DFT results

Calculations on the N_Se defect in BeHgSe2 in I-42d with r2SCAN with HSE06 band edges (remark: further charges may be stable) yield an ε(-/+) − Ev of 0.19 eV and an Ec − ε(-/+) of 1.67 eV. Calculations on BiCuIrO6 in Pc with r²SCAN yield an E_hull of 54 meV atom⁻¹, a cohesive energy (E_coh) of 4.20 eV atom⁻¹, a ρ_calc of 8.90 g/cm³ and a formation energy per atom including spin-orbit coupling of -0.784 eV atom⁻¹. Calculations on tetragonal Ba3SiO5(112) on a cubic Gd2O3(110) substrate with r2SCAN+rVV10 with HSE06 band edges (remark: 4f levels left out) yield a VBO (Ba3SiO5 relative to Gd2O3) of 1.08 eV and a CBO (Ba3SiO5 relative to Gd2O3) of 0.62 eV. With HSE06 with spin–orbit coupling, we obtain for holes in Sr2MgWN4 in Pmmn a thermopower at 600 K for a doping level of 1e+18 cm⁻³ of 752 μV/K, a thermopower at 600 K for a doping level of 1e+19 cm⁻³ of 554 μV/K, a thermopower at 600 K for a doping level of 1e+20 cm⁻³ of 359 μV/K and a thermopower at 600 K for a doping level of 1e+21 cm⁻³ of 180 μV/K. With HSE03, we obtain for Hf4Sc3Zr4 (110) in Immm (thickness t = 7.7 Å) a vacuum work function of 4.2 eV. With r2SCAN+rVV10, we obtain for BiBr2I4Tl3 in C2 a minimum Bi–Br interatomic distance of 2.91 Å, a minimum Bi–I interatomic distance of 3.07 Å and a minimum Tl–Br interatomic distance of 3.23 Å. Calculations on Zr7Pd3 in P63mc with r²SCAN yield an orbital-resolved DOS at EF for Zr 4d (eV⁻¹ per Zr atom) of 1.06 and an orbital-resolved DOS at EF for Pd 4d (eV⁻¹ per Pd atom) of 0.15. Calculations on Mo2Te6V in C2/m with r2SCAN+rVV10 yield an abs(CQ) for Mo of 3.70 MHz and a maximum molybdenum nuclear quadrupole resonance (NQR) frequency of 0.995 MHz. Calculations on Cs2TlCu2Cl7 in I4/mmm with HSE yield a maximum absolute site-projected moment within Cu spheres of 0.69 Bohr magnetons. With r²SCAN, we obtain for Ba2Ga3Ge4Mg in P-4m2 a 4s orbital population per Ge atom (occupied states) of 1.5, an EF-referenced center of mass of the occupied Ge 4s partial DOS of -8.47 eV, a 4p orbital population per Ge atom (occupied states) of 3.2 and an EF-referenced center of mass of the occupied Ge 4p partial DOS of -2.94 eV. Calculations on Ag2CdGeS4 (100) in Pna2_1 (terminated by AgCdS2 over GeS) with r²SCAN yield a position of filled surface states above the valence band edge of 0.12 eV and a half the trace of the surface stress tensor (tensile positive) of 0.3 N/m. With r²SCAN, we obtain for AuCr4S8 in F-43m a local magnetic moment on Au of -0.19 Bohr magnetons and a local magnetic moment on Cr of 2.57 Bohr magnetons. With r²SCAN, we obtain for Ba3O8V2 in R-3m an ab-plane effective electron mass of 2.9 m₀ and an electron mass parallel to the c-axis of 2.2 m₀. With r²SCAN, we obtain for Ca2K3O6Ru in C2/m (temp. 600 K) a frequency below which phonons contribute 50% of κL in 100 nm grains of 83 1/cm and a frequency below which phonons contribute 90% of κL in 100 nm grains of 274 1/cm. Calculations on CsF5Pd2 in Imma (temp. 300 K) with r²SCAN yield a median speed of the phonons responsible for heat conduction along the easiest heat-flow direction of 1.3 km s⁻¹ and a κ-weighted median phonon lifetime for transport along the most conductive direction of 2.5 ps. With r²SCAN, we obtain for BaSnZn in P-6m2 a Fermi-level DOS including spin-orbit effects of 0.29 per eV per atom. With r²SCAN, we obtain for MgSe4Zn3 in P-43m a bulk modulus of 61 GPa. Calculations on F3Lu in P6_3/mmc with r²SCAN yield a formation energy of -4.3 eV atom⁻¹. As measured, F3Lu (orthorhombic, Pnma) has a formation enthalpy of -1681.1 kJ/mol (298 K). With r2SCAN+rVV10, we obtain for chalcopyrite ZnSnSb2(100) on a tetragonal CdZnTe2(001) [zincblende (100)] substrate, fit 3 (remark: not checked against measurements) a VBO (ZnSnSb2 relative to CdZnTe2) of 0.50 eV and a CBO (ZnSnSb2 relative to CdZnTe2) of -0.56 eV. With r²SCAN, we obtain for InGaSn5 in P4/mmm a theoretical VBM–CBM gap of 0.0 eV. With r2SCAN with HSE06 band edges, we obtain for the O_S defect in Pt2RbS3 in R-3m an ε(-/0) − Ev of 2.13 eV and an Ec − ε(-/0) of 0.04 eV. With r²SCAN, we obtain for Ca2SSe in R-3m an electron polaron coupling constant α of 1.48, a polaron binding energy for electrons of 57 meV, a polaron effective mass m*p (electron) of 0.56 m₀, a hole Fröhlich parameter αh of 1.77, a polaron binding energy for holes of 69 meV and a hole-polaron mass m_pol of 0.99 m₀. With r²SCAN, we obtain for BaPt5Sn3 in Cmcm an absorption cross section per particle volume (C_abs/V) for a small sphere immersed in water, 400 to 700 nm of 21 μm²/μm³ and an absorption cross section per particle volume (C_abs/V) for a small sphere immersed in water, 700 to 1350 nm of 5.8 μm²/μm³. Calculations on GeSbTe3 in R-3 with HSE06+D3 yield a highest Γ-point phonon frequency without LO–TO splitting (HSE06) of 303 1/cm, a relative contribution of the most intense peak to the total infrared intensity at the HSE06 level of 52 %, a band strength A of the most intense infrared absorption with the HSE06 hybrid functional of 972 km/mol per formula unit, a volume-normalized sum of all IR mode intensities calculated with HSE06 of 12.43 km/mol per Å³ and a ν (strongest IR line, HSE06) of 87 1/cm.